| Compound | Space group | System | lab value | Functional | Remark | VBM depth below vacuum [eV] |
|---|---|---|---|---|---|---|
| C$_{16}$H$_{12}$CdCl$_{2}$N$_{4}$O$_{2}$ | C2/c, No. 15 | (100)-oriented surface, Cl termination above Cd, from the bulk band edges | - | r²SCAN+rVV10 | - | 7.77 |
| Ba$_{3}$Ge$_{2}$B$_{6}$O$_{16}$ | P-1, No. 2 | (010)-oriented surface, Ba termination above O, from the bulk band edges | - | DFT (r2SCAN) | - | 5.21 |
| rock-salt BaTe | Fm-3m | (100) surface | BaTe (cubic, Fm-3m): surface ionisation energy = 4.8 eV (298 K, photoelectric threshold) | r²SCAN+rVV10 | - | 4.52 |
| zinc tetracyanoborate | - | neutral missing C atom (site 2 of 2) in a sheet, supercell of 19 atoms | - | GAM | doubtful | 8.44 |
| TlPrTe2 | R-3m | (10-110) surface, ending in Te over TlPr, from the bulk band edges | - | hybrid DFT (HSE06) | 4f levels left out | 4.36 |
| lithium azide | C2/m, No. 12 | (31-1)-oriented surface, N termination above LiN, from the bulk band edges | - | DFT (r2SCAN) | - | 6.11 |
| thenardite (sodium sulphate) | - | (111)-oriented surface, Na termination above O, from the bulk band edges | - | hybrid DFT (HSE06) | - | 6.34 |
| Cd$_{2}$HgTe$_{3}$ | Pmn2$_{1}$, No. 31 | (100)-oriented surface, 4.6 Å thick film | - | optB88-vdW | - | 5.38 |
| CsMn$_{2}$V$_{2}$O$_{7}$Cl | Pma2, No. 28 | (001)-oriented surface, Cs termination above 2 O, from the bulk band edges | - | r²SCAN+U | - | 3.45 |
| Ag2HgSiSe4 | I-42m | (103) surface, ending in Ag over Se, from the bulk band edges | - | r²SCAN+rVV10 | - | 5.53 |
| tetragonal arsenic(V) oxide | - | (101)-oriented surface | - | r²SCAN+rVV10 | - | 8.58 |
| Te$_{2}$O$_{3}$F$_{2}$ | P-1, No. 2 | (1-10)-oriented surface, O termination above O and TeF, from the bulk band edges | - | hybrid DFT (HSE06) | - | 7.21 |